Crystal & Symmetry & Theory & Result \\
\hline
MgZnO2 & #164 & optB86b-vdW+U & volume of the conventional unit cell 110.0 Å³; number of formula units Z 3 \\
ordered Hf0.5Zr0.5O2 & #166 & SevenNet-l3i5 (machine-learned potential) & volume of the conventional unit cell (hexagonal axes) 401.0 Å³; number of atoms in the cell 36 \\